Computed values

Formula  Space group  Case  Theory  Remark  Result
polar orthorhombic HfO2  -  diffusion of interstitial Ni, q=+2, unpaired electrons: 2  CCSD(T) embedded in RPA+  The program warned of embedding_open_shell_cut; this method missed its lab check  activation energy for migration along [0 0 1] 2.38 eV
corundum Al2O3  -  diffusion of interstitial W, q=+2, unpaired electrons: 2  hybrid DFT (HSE06)  1 of the search's elastic bands or relaxations gave no result, which could hide a lower path  migration barrier E_m in the [0 0 1] direction 3.82 eV
WS2  -  F migration by the interstitial mechanism, bulk 2H, charge -1  CCSD(T) embedded in RPA+  r2SCAN's barrier changed by -0.12 eV from the smaller supercell to the larger, so it may not be converged in the cell's size; The program warned of gap_may_close; this method missed its lab check  (0 0 1) in-plane migration barrier 1.34 eV
α-quartz GeO2  -  diffusion of interstitial Al, q=+3  hybrid DFT (HSE06)  -  migration barrier E_m in the [0 0 1] direction 0.41 eV
CdBeS2  Pmc21  diffusion of interstitial S, path: the easiest  HSE06 on a learned potential's paths  -  barrier height for migration 0.68 eV
GaAs  -  B migration by the vacancy mechanism, zinc-blende, on Ga's site, paired with a vacancy of Ga, charge -3  DFT (r2SCAN)  this method missed its lab check  E_mig for diffusion in three dimensions 2.94 eV
ordered LiTa0.5Nb0.5O3  R3  diffusion of interstitial Li, ion charge: 1, path: the easiest  r2SCAN on a learned potential's paths  -  barrier height for migration 0.79 eV
SnO2  P42/mnm  Al migration by the interstitial mechanism, rutile, charge +3  DFT (r2SCAN)  -  migration barrier E_m in the [0 0 1] direction 0.25 eV; E_m (3D, upper bound) 2.68 eV
AgInSe2  R-3m  diffusion of interstitial Ag, path: the easiest  r2SCAN on a learned potential's paths  -  barrier height for migration 0.06 eV
tetragonal SrTiO3  -  diffusion of interstitial Ni, q=+2  RPA+ on r2SCAN's orbitals  At the highest saddle the closed shell isn't the lowest electronic state; If the spin changes on the way, to 2 unpaired electrons, the barrier in r2SCAN could be as low as 1.77 eV; If the spin changes on the way, to 2 unpaired electrons, the barrier in HSE06 could be as low as 1.78 eV; r2SCAN's gap at that k-point is only 0.37 eV in one structure, and the RPA is unsure at small gaps; this method missed its lab check  E_mig for diffusion in three dimensions 2.64 eV
Nb7Co6  R-3m  Co migration by the vacancy mechanism, path: the easiest  r2SCAN on a learned potential's paths  -  barrier height for migration 1.57 eV
tetragonal Mg2TiO4  -  diffusion of interstitial Mg, ion charge: 2, path: the easiest  r2SCAN on a learned potential's paths  -  barrier height for migration 0.25 eV